DFT results

| Compound | Symmetry | Case | Theory | Remark | Result |
|---|---|---|---|---|---|
| beta-Ga2O3 | C2/m | C on O's site next to In on Ga's site | DFT-HSE06 | - | net spin moment (charge +3) 1 μB; net spin moment (charge 0) 0 μB; net spin moment (charge -1) 1 μB; net spin moment (charge -2) 0 μB |
| α-quartz SiO2 | P3221 | C on O's site next to Ga on Si's site | DFT-HSE06 | C_O–Ga_Si can rearrange into a lower defect | net spin moment (charge 0) 1 μB; net spin moment (charge -1) 2 μB; net spin moment (charge -2) 1 μB |
| sinoite (Si2N2O) | - | V_O-F_O pair | DFT-HSE06 | - | net spin moment (charge +3) 0 μB; net spin moment (charge +1) 0 μB; net spin moment (charge -1) 0 μB; net spin moment (charge -2) 1 μB |
| rutile SnO2 | No. 136 | Zn_Sn-In_Sn pair | DFT-HSE06 | the host may rearrange around In_Sn–Zn_Sn(-1) | net spin moment (charge -1) 0 μB |
| cubic Y2O3 | Ia-3 | vacancy of Y next to interstitial H | DFT-HSE06 | - | net spin moment (charge -2) 0 μB; net spin moment (charge -4) 0 μB |
| Si | - | In_Si-B_Si pair | DFT-HSE06 | - | net spin moment (charge -1) 1 μB; net spin moment (charge -2) 0 μB |
| zinc-blende SiGe | F-43m | Sb on Si's site next to Sn on Ge's site, an ordered alloy | DFT-HSE06 | - | net spin moment (charge +1) 0 μB |
| monoclinic HfO2 | P21/c | Ca on Hf's site next to Si on Hf's site | DFT-HSE06 | the host may rearrange around Ca_Hf–Si_Hf(0) | net spin moment (charge 0) 0 μB |
| 2H-WSe2 | No. 194 | V_W-V_Se pair | DFT-HSE06 | the host may rearrange around v_Se–v_W(-2); another spin is within 0.1 eV | net spin moment (charge -2) 2 μB |
| InGaZnO4 | No. 10 | V_Ga-Li_Zn pair, ordered alloy phase | DFT-HSE06 | Li_Zn–v_Ga(-3) can rearrange into a lower defect; Li_Zn–v_Ga can rearrange into a lower defect | net spin moment (charge -3) 1 μB |
| m-ZrO2 | - | F_i-Ga_Zr pair | DFT-HSE06 | - | net spin moment (charge 0) 0 μB; net spin moment (charge -2) 0 μB |
| GaN | - | F_i-As_N pair | DFT-HSE06 | As_N–F_i can rearrange into a lower defect | net spin moment (charge -1) 0 μB |
| 4H-SiC | - | Al_Si-Al_Si pair | DFT-HSE06 | another spin is within 0.1 eV | net spin moment (charge 0) 2 μB |
| bixbyite In2O3 | - | O_i-Hf_In pair | DFT-HSE06 | - | net spin moment (charge +2) 1 μB; net spin moment (charge +1) 0 μB; net spin moment (charge -1) 0 μB |
| rutile GeO2 | No. 136 | N_O defect | DFT-HSE06 | the host may rearrange around N_O(+4) | net spin moment (charge +4) 1 μB |
| anatase TiO2 | I41/amd | Mg on Ti's site | DFT-HSE06 | - | net spin moment (charge 0) 0 μB; net spin moment (charge -2) 0 μB |
| α-Al2O3 | - | Ga_Al-C_Al pair | DFT-HSE06 | C_Al–Ga_Al(-1) has rearranged away from the named sites | net spin moment (charge -1) 0 μB |
| zircon-type ZrSiO4 | - | H_i-V_Si pair | DFT-HSE06 | the host may rearrange around v_Si–H_i(+1) | net spin moment (charge +1) 0 μB |
| GaSb | - | V_Sb-Be_Ga pair | DFT-HSE06 | the host may rearrange around Be_Ga–v_Sb(-2) | net spin moment (charge -2) 0 μB |
| A-La2O3 | - | C_La defect | DFT-HSE06 | C_La can rearrange into a lower defect; the host may rearrange around C_La(+3) | net spin moment (charge +3) 2 μB |
| 2H-MoS2 | No. 194 | V_Mo-Ti_Mo pair | DFT-HSE06 | Ti_Mo–v_Mo(-3) may not be converged | net spin moment (charge -3) 1 μB |
| zinc-blende ZnSe | F-43m | Cl on Se's site next to a vacancy of Se | DFT-HSE06 | the host may rearrange around Cl_Se–v_Se(+1) | net spin moment (charge +1) 0 μB |
| zinc-blende GaAs | F-43m | Mg on Ga's site next to a vacancy of Ga | DFT-HSE06 | Mg_Ga–v_Ga(0) can rearrange into a lower defect; the host may rearrange around Mg_Ga–v_Ga(0); Mg_Ga–v_Ga can rearrange into a lower defect | net spin moment (charge 0) 0 μB |
| ZnO | - | Zn_i-S_O pair | DFT-HSE06 | - | net spin moment (charge +2) 0 μB |